* AgNiAlF$_6$ in P$\bar{3}$1c, trigonal: r2SCAN+U E_above_hull 36 meV atom⁻¹, mass density 4.35 g cm⁻³
* SbTe in Imm2, orthorhombic: r2SCAN+rVV10 cohesive energy E$_c$ 2.69 eV per atom, density of states at the Fermi energy 0.04 per eV per atom, mass density 6.15 g cm⁻³